DFT results

| Crystal | Space group | Functional | Density of states within about 0.2 eV of the Fermi energy [states/eV per atom] | Fermi velocity averaged over the Fermi surface [10⁵ m/s] | DOS spin polarization near E_F [%] | Largest atomic spin magnetic moment [Bohr magnetons] |
|---|---|---|---|---|---|---|
| AgNiPt₂ | P4/mmm, No. 123 | optPBE-vdW | 0.996 | 3.387 | -45.53 | 0.754 |